First-principles data

* InSiS3 (P-31m): HSE06+D3(BJ) unit cell volume (Z = 2) 207.7 Å³
* orthorhombic Li$_{2}$MnO$_{2}$ (Immm, #71): DFT-PBEsol (remark: not the ground state; doubtful: the run may have ended in a false, metastable or unconverged electronic or spin state) unit cell volume 95.94 Å³, number of atoms in the cell 10
* trigonal KGaSiO$_{4}$ (P31c, #159): DFT-r2SCAN unit cell volume 206.9 Å³, number of atoms in the cell 14
* orthorhombic ordered Hf$_{0.5}$Ti$_{0.5}$Ge (Pmma, #51): DFT-PBEsol unit cell volume 135.2 Å³, number of atoms in the cell 8
* PdNi3 (I4/mmm): DFT-PBEsol unit cell volume 184.6 Å³, number of formula units Z 4
* monoclinic C$_{5}$H$_{8}$N$_{2}$O$_{4}$S (P2$_{1}$/c, #14): r²SCAN+rVV10 unit cell volume (Z = 4) 736.8 Å³, volume per atom 9.210 Å³
* Cd3ZnO4 (Cmmm): DFT-r2SCAN unit cell volume 198.1 Å³, number of formula units Z 2, volume per atom 12.38 Å³
* Ga3As2Sb (Imm2): DFT-PBEsol unit cell volume 294.3 Å³, number of atoms in the cell 12
* rhombohedral SnPbAs$_{2}$ (R3m, #160): rVV10 unit cell volume (hexagonal axes) 326.1 Å³, number of atoms in the cell 12, volume per atom 27.17 Å³
* cubic LiRhNiGa (F-43m, #216): DFT-r2SCAN unit cell volume (16 atoms) 193.3 Å³
* tetragonal AuCd$_{4}$ (I4/m, #87): DFT-r2SCAN unit cell volume 201.0 Å³, number of formula units Z 2, volume per atom 20.10 Å³
* orthorhombic Na$_{2}$PdS$_{2}$ (Immm, #71): HSEsol unit cell volume (10 atoms) 193.3 Å³
* orthorhombic MgBeH$_{4}$ (Pnma, #62): DFT-r2SCAN unit cell volume (24 atoms) 218.6 Å³, volume per atom 9.110 Å³
* gamma-TaNO: MACE-MPA-0 (machine-learned potential) unit cell volume 332.7 Å³, number of atoms in the cell 24, volume per atom 13.86 Å³
* monoclinic In$_{2}$SSe$_{2}$ (C2/m, #12): r²SCAN+rVV10 unit cell volume (Z = 4) 542.3 Å³, volume per atom 27.12 Å³
* Cu2SeS (P-3m1): DFT-r2SCAN unit cell volume 153.7 Å³, number of formula units Z 2
* triclinic CuSb$_{2}$As$_{2}$I (P-1, #2): DFT-r2SCAN unit cell volume 359.8 Å³, number of atoms in the cell 12
* monoclinic CaSb$_{2}$F$_{8}$ (C2/m, #12): r²SCAN+rVV10 unit cell volume 341.2 Å³, number of formula units Z 2
* rhombohedral Cd$_{5}$HgSSe$_{5}$ (R3, #146): DFT-PBEsol unit cell volume (hexagonal axes, Z = 3) 999.0 Å³, volume per atom 27.75 Å³
* hexagonal Ti$_{2}$ZrC (P6$_{3}$/mmc, #194): DFT-PBEsol unit cell volume 121.2 Å³, number of atoms in the cell 8, volume per atom 15.15 Å³
* orthorhombic SnWO$_{5}$ (Amm2, #38): DFT-r2SCAN unit cell volume 194.9 Å³, number of formula units Z 2, volume per atom 13.92 Å³
* monoclinic ZnAlInS$_{2}$Te$_{2}$ (C2, #5): PET-OMat-S (machine-learned potential) unit cell volume 398.1 Å³, number of atoms in the cell 14, volume per atom 28.44 Å³
* tetragonal Fe$_{2}$Co (P4/mmm, #123): DFT-r2SCAN unit cell volume (Z = 4) 137.2 Å³
* orthorhombic Bi$_{2}$SeSI$_{2}$ (Pmc2$_{1}$, #26): DFT-PBEsol unit cell volume 372.2 Å³, number of formula units Z 2